Calculated properties

| crystal | symmetry | functional | result |
|---|---|---|---|
| Ga3PAs2 | C222_1, orthorhombic | PET-MAD-S 1.6 (machine-learned potential) | volume of the unit cell 526.2 Å³; number of formula units Z 4 |
| GaAlIn2O6 | Pm, monoclinic | PBEsol | conventional cell volume (10 atoms) 114.5 Å³ |
| β-MnS | F-43m, cubic | HSE06+D3 | volume of the conventional unit cell 168.8 Å³; number of formula units Z 4; volume per atom 21.10 Å³ |
| La3YSb2Se2 | Pm | r2SCAN | volume of the unit cell 244.8 Å³; number of formula units Z 1 |
| TcO(SO4)·H2O | P-1, triclinic | r2SCAN | cell volume (Z = 2) 224.4 Å³; volume per atom 11.22 Å³ |
| LiCo6P4 | P-6m2 | PET-OMat-S (machine-learned potential) | cell volume V 123.1 Å³; number of formula units Z 1; volume per atom 11.19 Å³ |
| SmErCl6 | P-6 | r2SCAN | unit cell volume 193.9 Å³; number of formula units Z 1 |
| Bi2Cd | I4/mmm, tetragonal | PBE+D3(BJ) | cell volume 167.3 Å³; number of atoms in the cell 6 |
| dhcp Al | P63/mmc | PBE | volume of the unit cell 66.16 Å³; number of atoms in the cell 4; volume per atom 16.54 Å³ |
| Ga6NP4As | P3m1 | PBEsol | volume of the conventional unit cell (12 atoms) 228.4 Å³ |
| Al2NP | R3m | r2SCAN | volume of the unit cell (hexagonal axes) 179.7 Å³; number of atoms in the cell 12; volume per atom 14.98 Å³ |
| Ni2CuAl | P2/m, monoclinic | LDA | cell volume V (Z = 1) 43.78 Å³; volume per atom 10.95 Å³ |
| NbAu6Ga | P4/mmm | PBEsol | conventional cell volume 136.1 Å³; number of atoms in the cell 8 |
| RbHo2Cu3S5 | Cmcm, orthorhombic | r2SCAN+rVV10 | unit-cell volume (Z = 4) 876.9 Å³; volume per atom 19.93 Å³ |
| Be2Ge | Fm-3m, cubic | PBEsol | cell volume 151.7 Å³; number of formula units Z 4 |
| ZnSn3O4 | Pmm2, orthorhombic | rVV10 | unit cell volume (8 atoms) 146.8 Å³; volume per atom 18.35 Å³ |
| Ta2S5 | Pbam, orthorhombic | PBE | cell volume V (14 atoms) 384.6 Å³; volume per atom 27.47 Å³ |
| Co3Ni2 | R-3m, rhombohedral | HSE06 | unit cell volume (hexagonal axes, 15 atoms) 169.0 Å³ |
| Sn2Si3Ge3 | Cm | HSE06 | cell volume V (16 atoms) 389.4 Å³; volume per atom 24.34 Å³ |
| Li6Sr3Nb2O11 | Pmma | r2SCAN | unit cell volume (44 atoms) 511.3 Å³; volume per atom 11.62 Å³ |
| Sn2CGe | P-4m2, tetragonal | MACE-MPA-0 (machine-learned potential) | unit cell volume 89.01 Å³; number of atoms in the cell 4; volume per atom 22.25 Å³ |
| Ba2Zn2GeSi | P-6m2, hexagonal | PBEsol | unit cell volume (6 atoms) 158.6 Å³ |
| Pt2Cr3O7 | P3, trigonal | r2SCAN | unit cell volume (36 atoms) 379.4 Å³ |
| Pd5In | P-6m2, hexagonal | LDA | cell volume V 90.50 Å³; number of atoms in the cell 6 |
| InGa5AlSb7 | R3m, rhombohedral | HSE06 | unit cell volume (hexagonal axes) 1253 Å³; number of formula units Z 3; volume per atom 29.84 Å³ |
| PbSbAsO6 | P-31c, trigonal | PBEsol | unit cell volume (18 atoms) 246.3 Å³; volume per atom 13.69 Å³ |
| Ca2YO3 | C2/m, monoclinic | HISS | cell volume (12 atoms) 163.2 Å³ |
| GdAlO3 | R-3c, rhombohedral | PET-OMat-S (machine-learned potential) | volume of the unit cell (hexagonal axes) 317.2 Å³; number of formula units Z 6; volume per atom 10.57 Å³ |
| Cs3YBr6 | P2_1/c, monoclinic | r2SCAN+rVV10 | cell volume V 842.6 Å³; number of atoms in the cell 20 |
| CaSiO3 | C2/c, monoclinic | r2SCAN | unit cell volume 499.6 Å³; number of formula units Z 8; volume per atom 12.49 Å³ |
| La2YPdPt2Sn3 | Amm2, orthorhombic | r2SCAN | conventional cell volume 418.5 Å³; number of atoms in the cell 18 |
| Tl2H2I3Br | Fmm2 | PBEsol | cell volume V (Z = 4) 979.2 Å³; volume per atom 30.60 Å³ |